Computed values

BiHg2F5 (Cm) | r²SCAN | formation energy -1.90 eV/atom
hexagonal cobalt monoxide | r²SCAN | formation energy -1.11 eV/atom [experimental value: CoO (cubic, Fm-3m): formation enthalpy -239.3 kJ/mol (298 K)]
α-PbF2 (Pnma) | r²SCAN | formation energy -2.56 eV/atom [experimental value: formation enthalpy -677 kJ/mol (orthorhombic)]
SeO2 (selenium(IV) oxide) (#26) | r2SCAN+rVV10 | formation energy -0.70 eV/atom [experimental value: SeO2 (P42/mbc): formation enthalpy -230 kJ/mol (298 K)]
LiYRh4H (F-43m) | GGA-PBEsol | formation energy -0.28 eV/atom
HfSeS2 (Pm) | r2SCAN+D4 | formation energy -1.34 eV/atom
Rb2S2 (P-62m) | r2SCAN+rVV10 | formation energy -1.10 eV/atom
wurtzite cadmium(II) selenide (#186) | r²SCAN | formation energy -0.75 eV/atom [experimental value: formation enthalpy -144.8 kJ/mol (hexagonal, 298 K)]
Sr2Ru3Si3 (#129) | r²SCAN | formation energy -0.70 eV/atom
ordered AlP0.5As0.5 (#160) | DFT-LDA | formation energy -0.54 eV/atom
IrNi3 (R-3m) | GGA-PBE | formation energy 0.06 eV/atom
PtP2H2 (P21/c) | r2SCAN+rVV10 | formation energy -0.39 eV/atom
AlInO3 (#161) | r²SCAN (remark: doubtful: it includes the strain energy of another functional's geometry) | formation energy -2.56 eV/atom
HI (hydrogen iodide) (#86) | r2SCAN+rVV10 | formation energy 0.02 eV/atom
LiHo2In (#225) | r²SCAN | formation energy -0.35 eV/atom
Li2VF6 (#164) | GGA-PBE (remark: doubtful: it includes the strain energy of another functional's geometry) | formation energy -2.86 eV/atom
Mg2AuGa3 (#194) | r²SCAN | formation energy -0.21 eV/atom
TiAlN2 (#129) | r²SCAN | formation energy -1.69 eV/atom
SrCd2O3 (#160) | r²SCAN | formation energy -1.74 eV/atom
Sc2Tc3Si (#194) | r²SCAN | formation energy -0.52 eV/atom
GaCuS2 (#156) | PET-OMAD-S (machine-learned potential) | formation energy -0.44 eV/atom
NiPtBe2 (#225) | r²SCAN | formation energy -0.65 eV/atom
Ag3Al (#225) | MACE-MPA-0 (machine-learned potential) | formation energy -0.04 eV/atom
C15 LaRh2 (#227) | GGA-PBE | formation energy -0.67 eV/atom